At the SCAN level, PbSnTe2 (R-3m) shows a unit cell volume (hexagonal axes) of 397.4 Å³ and a number of formula units Z of 3. According to r2SCAN, SrMg5Sn3N8 (P1) has a unit cell volume of 260.3 Å³, a number of atoms in the cell of 17 and a volume per atom of 15.31 Å³. At the HSE06 level, Na2ThSb2 (P-3m1) shows a volume of the unit cell (5 atoms) of 157.7 Å³. At the r2SCAN level, ZrTi3Ru4 (Pmmm) shows a cell volume (8 atoms) of 121.4 Å³. At the MACE-MPA-0 (machine-learned potential) level, LaMgZn2 (Amm2) (remark: doubtful: it relaxed to a cell whose proportions differ from the given one's by over 8%) shows a volume of the conventional unit cell of 185.8 Å³ and a number of atoms in the cell of 8. At the vdW-DF3-opt2 level, paraelectric CsH2PO4 shows a unit-cell volume (16 atoms) of 226.6 Å³. At the PBEsol level, KGaO2 (P6_3/mmc) shows a unit cell volume (Z = 2) of 96.13 Å³. At the r2SCAN level, Ba2RhNbO6 (Fm-3m) shows a unit cell volume of 531.2 Å³, a number of formula units Z of 4 and a volume per atom of 13.28 Å³. At the SevenNet-0 (machine-learned potential) level, TaNb2Ru3Ni3Cu3 (P-1) (remark: doubtful: it relaxed to a cell whose proportions differ from the given one's by over 8%) shows a unit cell volume (Z = 1) of 166.1 Å³. At the MACE-MPA-0 (machine-learned potential) level, Pt5SiP (P4/mmm) shows a cell volume V (7 atoms) of 106.3 Å³. According to r2SCAN, Sn5GeAs4 (P3m1) has a volume of the conventional unit cell of 299.5 Å³, a number of formula units Z of 1 and a volume per atom of 29.95 Å³. At the r2SCAN level, NaLiSO4 (I-4) shows a cell volume of 165.9 Å³ and a number of formula units Z of 2.